a learned potential, harmonic, at constant volume, on a structure that the potential relaxed and DFT didn't run on Co2NiBe3 [Cmcm], element: Ni finished: lattice specific heat C_v at 298 K (harmonic phonons, ML potential) = 115.2 J/(mol K)
a learned potential, harmonic, at constant volume, on a structure that the potential relaxed and DFT didn't run on ordered K0.25Na0.75AlSiO4 [I-4] finished: lattice specific heat C_v at 298 K (harmonic phonons, ML potential) = 115.5 J/(mol K)
a learned potential, harmonic, at constant volume, on a structure that the potential relaxed and DFT didn't run on KTaTe2 [R3m], element: Te finished: lattice specific heat C_v at 298 K (harmonic phonons, ML potential) = 96.0 J/(mol K)
a learned potential, harmonic, at constant volume, on a structure that the potential relaxed and DFT didn't run on LiBeSb [P63mc] finished: lattice specific heat C_v at 298 K (harmonic phonons, ML potential) = 63.3 J/(mol K)